Calculations on the AgCd₂InS₄(010) surface (space group Cm) (outermost layer AgCd₂InS₄, subsurface AgCd₂InS₄, from the bulk band edges) with r²SCAN+rVV10 yield a surface electron affinity of 4.98 eV.